Ba2CuUO6 in I4/mmm | r2SCAN meta-GGA | hull distance: 21 meV atom⁻¹ | cohesive energy (E_coh): 5.88 eV per atom | crystal density: 7.51 g/cm3 | ΔE_f with SOC: -2.859 eV per atom
Ag2CaS2 in No. 164 | r2SCAN meta-GGA | hull distance: 21 meV atom⁻¹ | cohesive energy (E_coh): 3.78 eV per atom | crystal density: 5.13 g/cm3
BiAlSe in P21/m | r²SCAN+rVV10 | hull distance: 52 meV atom⁻¹ | cohesive energy (E_coh): 3.50 eV per atom | crystal density: 5.83 g/cm3 | ΔE_f with SOC: -0.478 eV per atom
NH4V3O7 in No. 2 | r²SCAN+U+rVV10 | hull distance: 40 meV atom⁻¹ | crystal density: 3.24 g/cm3
NaIF4 in No. 140 | r2SCAN meta-GGA | hull distance: 36 meV atom⁻¹ | cohesive energy (E_coh): 2.93 eV per atom | crystal density: 3.98 g/cm3 | ΔE_f with SOC: -1.961 eV per atom
PdCuRbSe5 in No. 11 | r2SCAN meta-GGA | hull distance: 0.0 meV atom⁻¹ | cohesive energy (E_coh): 3.18 eV per atom | crystal density: 5.21 g/cm3
GdRbCl4 in No. 13 | r²SCAN+rVV10 | hull distance: 63 meV atom⁻¹ | cohesive energy (E_coh): 4.27 eV per atom | crystal density: 3.36 g/cm3
SmHIBr in No. 160 | r²SCAN+rVV10 (remark: 4f levels left out) | hull distance: 5 meV atom⁻¹ | crystal density: 5.86 g/cm3 | ΔE_f with SOC: -1.589 eV per atom
TlAgAt2 in No. 140 | r²SCAN+rVV10 | hull distance: 6 meV atom⁻¹ | crystal density: 8.70 g/cm3 | ΔE_f with SOC: -0.254 eV per atom
strontium iodide in No. 62 | r²SCAN+rVV10 | hull distance: 0.0 meV atom⁻¹ | cohesive energy (E_coh): 3.56 eV per atom | crystal density: 4.47 g/cm3 | ΔE_f with SOC: -1.926 eV per atom; vs expt.: SrI2 (Pbca): cohesive energy 234.3 kcal/mol (298 K), density 4.55 g/cm³, formation enthalpy -136.1 kcal/mol (298 K)
Cs2LiCu3F12 in R-3m | r2SCAN meta-GGA | hull distance: 0.0 meV atom⁻¹ | cohesive energy (E_coh): 3.62 eV per atom | crystal density: 4.43 g/cm3
Bi3NbO7 in P-1 | r2SCAN meta-GGA | hull distance: 0.0 meV atom⁻¹ | cohesive energy (E_coh): 4.86 eV per atom | crystal density: 8.43 g/cm3 | ΔE_f with SOC: -1.720 eV per atom
AlCoMg14O16 in No. 123 | r²SCAN+U | hull distance: 75 meV atom⁻¹ | crystal density: 3.82 g/cm3
alpha-stannous pyrophosphate in No. 14 | r2SCAN meta-GGA | hull distance: 16 meV atom⁻¹ | cohesive energy (E_coh): 5.06 eV per atom | crystal density: 4.02 g/cm3 | ΔE_f with SOC: -2.039 eV per atom; vs expt.: Sn2P2O7 (phase not stated): density 4.009 g/cm³ (amorphous powder)
CrScCl6 in No. 5 | r²SCAN+U+rVV10 | hull distance: 9 meV atom⁻¹ | crystal density: 2.69 g/cm3
PbLiKCl6 in No. 149 | r²SCAN+rVV10 | hull distance: 36 meV atom⁻¹ | cohesive energy (E_coh): 3.00 eV per atom | crystal density: 3.07 g/cm3 | ΔE_f with SOC: -1.478 eV per atom
Al2BaSb2O7 in No. 155 | r2SCAN meta-GGA | hull distance: 2 meV atom⁻¹ | cohesive energy (E_coh): 5.40 eV per atom | crystal density: 4.39 g/cm3 | ΔE_f with SOC: -2.542 eV per atom
VCu2KCl8 in No. 2 | r²SCAN+rVV10 | hull distance: 59 meV atom⁻¹ | cohesive energy (E_coh): 3.35 eV per atom | crystal density: 2.89 g/cm3
Ag3GeF9 in No. 15 | r2SCAN meta-GGA | hull distance: 37 meV atom⁻¹ | cohesive energy (E_coh): 3.36 eV per atom | crystal density: 4.91 g/cm3
wurtzite ZnS in P63mc | r2SCAN meta-GGA | hull distance: 0.0 meV atom⁻¹ | cohesive energy (E_coh): 3.19 eV per atom | crystal density: 4.13 g/cm3; vs expt.: density 4.09 g/cm³ (wurtzite 2H, X-ray density); ZnS (zincblende, F-43m): cohesive energy 3.11 eV per atom
C12H12O3 in No. 2 | r²SCAN+rVV10 | hull distance: 193 meV atom⁻¹ | cohesive energy (E_coh): 5.02 eV per atom | crystal density: 1.44 g/cm3
TaPdAcO6 in No. 163 | r2SCAN meta-GGA | hull distance: 25 meV atom⁻¹ | cohesive energy (E_coh): 6.10 eV per atom | crystal density: 7.82 g/cm3 | ΔE_f with SOC: -2.479 eV per atom
MgCuCl4 in No. 14 | r²SCAN+rVV10 | hull distance: 25 meV atom⁻¹ | cohesive energy (E_coh): 3.36 eV per atom | crystal density: 3.00 g/cm3
TlHgNpBr6 in P312 | r²SCAN+rVV10 | hull distance: 132 meV atom⁻¹ | cohesive energy (E_coh): 3.02 eV per atom | crystal density: 6.05 g/cm3 | ΔE_f with SOC: -1.096 eV per atom